DFT results

compound & symmetry & method & remark & result \\
\hline
intermetallic Ca$_2$MgCu$_4$Ga$_3$ & P$\bar{4}$m2, no. 115 & r2SCAN+SOC & - & unit cell volume (10 atoms) 180.7 Å³ \\
S$_4$Se$_2$WZr$_2$ & P$\bar{6}$m2, no. 187 & GFN1-xTB (tight binding) & doubtful: it relaxed to a cell whose proportions differ from the given one's by over 8% & unit cell volume 185.6 Å³; number of atoms in the cell 9 \\
TiNbCN & P4/mmm & PET-MAD-S 1.6 (machine-learned potential) & - & unit cell volume 42.01 Å³; number of atoms in the cell 4; volume per atom 10.50 Å³ \\
silver cadmium aluminum sulfide AgCdAlS$_3$ & Cm, no. 8 & r2SCAN & - & unit cell volume (Z = 2) 271.2 Å³ \\
BrHTeZr & R3m, no. 160 & SevenNet-0+D3(BJ) (machine-learned potential) & - & unit cell volume (hexagonal axes) 241.1 Å³; number of atoms in the cell 12; volume per atom 20.09 Å³ \\
copper indium sulfide CuIn$_3$S$_5$ & C222, no. 21 & HSE06+D3 & - & unit cell volume (36 atoms) 845.3 Å³ \\
VMn6Al5 & Immm & r2SCAN & - & unit cell volume 335.0 Å³; number of formula units Z 2 \\
TaTiW2Mo2 & I4/mmm & r2SCAN & - & unit cell volume 384.1 Å³; number of formula units Z 4; volume per atom 16.01 Å³ \\
potassium copper hydride KCuH$_2$ & C2/m, no. 12 & PET-OMAD-S (machine-learned potential) & - & unit cell volume (16 atoms) 244.9 Å³ \\
intermetallic VCrRh$_{10}$ & Cm, no. 8 & r2SCAN & - & unit cell volume (Z = 2) 322.4 Å³ \\
Ga$_4$GeSe$_4$ & I$\bar{4}$, no. 82 & r2SCANh & - & unit cell volume 440.1 Å³; number of formula units Z 2; volume per atom 24.45 Å³ \\
GeIn$_2$Na$_2$S$_6$ & Cc, no. 9 & optB86b-vdW & - & unit cell volume 1110 Å³; number of formula units Z 4; volume per atom 25.22 Å³ \\
rhombohedral Bi7Cd16AlSb8O48 & No. 146 & r2SCANh & - & unit cell volume (hexagonal axes, Z = 3) 3214 Å³ \\
C$_4$Hf$_2$SiTi & P3m1, no. 156 & r2SCAN & - & unit cell volume 110.5 Å³; number of atoms in the cell 8 \\
B$_2$Ba$_2$CdO$_6$ & C2/m, no. 12 & r2SCAN & - & unit cell volume (22 atoms) 300.2 Å³ \\
calcium tin arsenide Ca$_4$SnAs & I4mm, no. 107 & PBE+D3 & - & unit cell volume 353.7 Å³; number of atoms in the cell 12; volume per atom 29.47 Å³ \\